{"formula": "La2ZnIrO6", "sg": "P21/c", "case": "(11-3) surface, ending in O over 3 O", "xc": "DFT-r2SCAN", "specific surface energy [J/m2]": 1.30}
{"formula": "Gd2 O5 Zr1", "sg": "P2_1/c, No. 14", "case": "(21-1)-oriented surface", "xc": "DFT-r2SCAN", "remark": "may be polar", "specific surface energy [J/m2]": 1.14}
{"formula": "Nd2 Sn1 Te1", "sg": "I4_1/amd, No. 141", "case": "(101)-oriented surface", "xc": "DFT-r2SCAN", "specific surface energy [J/m2]": 0.74}
{"formula": "Al5 Li3 Te8", "sg": "P1, No. 1", "case": "(10-1)-oriented surface", "xc": "r2SCAN+rVV10", "specific surface energy [J/m2]": 0.40}
{"formula": "Cr1 F6 W1", "sg": "P2_1/m, No. 11", "case": "(10-1)-oriented surface", "xc": "r2SCAN+U", "specific surface energy [J/m2]": 0.80}
{"formula": "Al3 As1 Bi1 Ga2 Sb3", "sg": "P1, No. 1", "case": "(111)-oriented surface", "xc": "DFT-r2SCAN", "specific surface energy [J/m2]": 0.65}
{"formula": "Au3 Ga7 Ho1", "sg": "R-3c, No. 167", "case": "(11-20)-oriented surface", "xc": "r2SCAN+rVV10", "specific surface energy [J/m2]": 1.20}
{"formula": "F22 Sr5 Zr3", "sg": "P2_12_12, No. 18", "case": "(001)-oriented surface, terminated by Sr over Sr and 2 F", "xc": "DFT-r2SCAN", "specific surface energy [J/m2]": 0.51}
{"formula": "Rb2TeS2", "sg": "Cmc21", "case": "(111) surface", "xc": "r2SCAN+rVV10", "specific surface energy [J/m2]": 0.32}
{"formula": "Mn2 O6 Ru1", "sg": "P4_2/mnm, No. 136", "case": "(210)-oriented surface", "xc": "DFT-r2SCAN", "remark": "may be polar", "specific surface energy [J/m2]": 1.34}
{"formula": "Ag2 Cu1 O4 P1", "sg": "P1, No. 1", "case": "(112)-oriented surface", "xc": "DFT-r2SCAN", "specific surface energy [J/m2]": 0.49}
{"formula": "C4 Nb1 Ta3", "sg": "Cmmm, No. 65", "case": "(201)-oriented surface, terminated by C4 Nb1 Ta3 over C4 Nb1 Ta3", "xc": "DFT-r2SCAN", "specific surface energy [J/m2]": 1.67}
{"formula": "S1 Sc2", "sg": "P6_3/mmc, No. 194", "case": "(10-10)-oriented surface, 5.9 Å film", "xc": "DFT-HSE06", "remark": "doubtful: it includes the strain energy of another functional's geometry", "specific surface energy [J/m2]": 1.11}
{"formula": "YTaAl", "sg": "P4/nmm", "case": "(100) surface, 6.1 Å film", "xc": "vdW-DF", "remark": "doubtful: it includes the strain energy of another functional's geometry", "specific surface energy [J/m2]": 1.70}
{"formula": "Si2BP", "sg": "I-42d", "case": "(001) surface", "xc": "DFT-r2SCAN", "remark": "may be polar", "specific surface energy [J/m2]": 1.82}
{"formula": "Rh5 Si3", "sg": "Pbam, No. 55", "case": "(010)-oriented surface, 10.1 Å film", "xc": "MACE-MPA-0 (machine-learned potential)", "specific surface energy [J/m2]": 1.98}
{"formula": "Na(H3PO4)(HSO4)", "sg": "P21", "case": "(001) surface, ending in H over O, O and P", "xc": "r2SCAN+rVV10", "specific surface energy [J/m2]": 0.28}
{"formula": "Co13 Fe2", "sg": "C2/m, No. 12", "case": "(310)-oriented surface", "xc": "DFT-r2SCAN", "specific surface energy [J/m2]": 2.62}
{"formula": "CdGePAs", "sg": "Cc", "case": "(010) surface, 16.5 Å film", "xc": "SevenNet-0 (machine-learned potential)", "specific surface energy [J/m2]": 0.46}
{"formula": "Co5 Ge3", "sg": "Cmmm, No. 65", "case": "(221)-oriented surface, terminated by CoGe over Co3Ge", "xc": "DFT-r2SCAN", "specific surface energy [J/m2]": 1.36}
{"formula": "Ca1 Zn5 Zr4", "sg": "P4/mmm, No. 123", "case": "(101)-oriented surface, 13.2 Å film", "xc": "GAM", "remark": "doubtful: it includes the strain energy of another functional's geometry", "specific surface energy [J/m2]": 1.82}
{"formula": "Al1 As8 In7", "sg": "F-43m, No. 216", "case": "(331)-oriented surface", "xc": "r2SCAN+rVV10", "remark": "may be polar", "specific surface energy [J/m2]": 0.88}
{"formula": "Ba3 Ge2 Sn4", "sg": "C2/m, No. 12", "case": "(201)-oriented surface", "xc": "DFT-r2SCAN", "specific surface energy [J/m2]": 0.47}
{"formula": "Al1 Co6 Mn5", "sg": "Cmmm, No. 65", "case": "(132)-oriented surface", "xc": "DFT-r2SCAN", "specific surface energy [J/m2]": 2.42}
{"formula": "Co4Pt5Zn", "sg": "P4/mmm", "case": "(110) surface, 5.7 Å film", "xc": "MACE-MPA-0 (machine-learned potential)", "specific surface energy [J/m2]": 1.93}
{"formula": "Ba1 Fe1 N2", "sg": "Cmce, No. 64", "case": "(010)-oriented surface, terminated by Ba over 2 N", "xc": "DFT-r2SCAN", "remark": "The ionisation energy lies outside the usual range, so it may be wrong", "specific surface energy [J/m2]": 0.54}
{"formula": "N1 Nb1 O3 Si1", "sg": "Ima2, No. 46", "case": "(100)-oriented surface", "xc": "DFT-r2SCAN", "specific surface energy [J/m2]": 0.96}
{"formula": "Ag2 Ge1 Ra1 S4", "sg": "I-42m, No. 121", "case": "(001)-oriented surface", "xc": "DFT-r2SCAN", "specific surface energy [J/m2]": 0.34}
{"formula": "Ag1 In4 Rh5", "sg": "P4/mmm, No. 123", "case": "(101)-oriented surface, 12.5 Å film", "xc": "MACE-MPA-0 (machine-learned potential)", "specific surface energy [J/m2]": 1.67}
{"formula": "Be2 Si3 Ti3", "sg": "Cmcm, No. 63", "case": "(001)-oriented surface", "xc": "DFT-r2SCAN", "specific surface energy [J/m2]": 1.90}
{"formula": "Au1 Cu1 Rh2 Sc4", "sg": "R-3m, No. 166", "case": "(10-10)-oriented surface, 4.0 Å film", "xc": "DFT-r2SCAN", "specific surface energy [J/m2]": 1.52}
{"formula": "lithium zinc thiophosphate (LiZnPS4)", "sg": "I-4, No. 82", "case": "(100)-oriented surface", "xc": "r2SCAN+rVV10", "specific surface energy [J/m2]": 0.44}